{"formula": "Ca₃LaRhO₆", "sg": "No. 167", "xc": "r²SCAN", "root-mean-square displacement of Ca along one axis at 298 K [Å]": 0.091, "root-mean-square displacement of La along one axis at 298 K [Å]": 0.085, "root-mean-square displacement of Rh along one axis at 298 K [Å]": 0.063, "root-mean-square displacement of O along one axis at 298 K [Å]": 0.095}